Calculated properties

## Ag5 La1 Mg7 in Imm2, #44
r2SCAN meta-GGA results
absorption of a small sphere in water (400 to 700 nm): 25 μm²/μm³
absorption of a small sphere in water (700 to 1350 nm): 3.0 μm²/μm³

## C16 Zr₂Ni
r2SCAN meta-GGA results
mean Bader basin volume (Zr): 18.4 Å³
mean Bader basin volume (Ni): 18.2 Å³

## B3 O6 Tb1 in Pbcn, #60
r2SCAN meta-GGA results
remark: without LO-TO splitting
top optical phonon: 1549 cm⁻¹

## Al1 Mo2 N4 Zr1 in P3m1, #156
PET-OMAD-S (machine-learned potential) results
lowest optical phonon at the zone centre (negative if imaginary): 80.39 cm⁻¹